## CoAl$_8$ (#139)
SevenNet-0 (machine-learned potential) results
remark: without LO-TO splitting
highest Γ-point phonon frequency: 289 1/cm

## LiSn(NH$_2$)$_3$ (#14)
r2SCAN+rVV10 results
n(Sn 5s) per atom summed over filled states: 1.5
band center ε_5s − E$_{VBM}$ of occupied Sn states: -4.71 eV
n(Sn 5p) per atom summed over filled states: 1.6
band center ε_5p − E$_{VBM}$ of occupied Sn states: -1.90 eV
n(N 2p) per atom summed over filled states: 4.4
band center ε_2p − E$_{VBM}$ of occupied N states: -4.01 eV

## Rh$_4$AlSi$_3$ (#146)
r2SCAN results
V$_{zz}$ at the Al nucleus: -1.45 ×10²¹ V/m²
(V$_{xx}$ − V$_{yy}$)/V$_{zz}$ at the Al site: 0.00
Al quadrupolar coupling magnitude: 5.14 MHz
highest nuclear quadrupole resonance frequency of aluminum: 1.54 MHz
V$_{zz}$ at the Si nucleus: -2.45 ×10²¹ V/m²
(V$_{xx}$ − V$_{yy}$)/V$_{zz}$ at the Si site: 0.30

## K$_2$UZrS$_4$ (#10)
r2SCAN results
U-6d N(E$_F$) per eV per U atom: 0.50
U-5f N(E$_F$) per eV per U atom: 0.84
Zr-4d N(E$_F$) per eV per Zr atom: 1.65
S-3p N(E$_F$) per eV per S atom: 0.10